{"formula": "SbOCl", "sg": "C2/m", "xc": "r2SCAN+rVV10", "nearest neighbours (Sb–O) [Å]": 2.00, "nearest neighbours (Sb–Cl) [Å]": 2.43}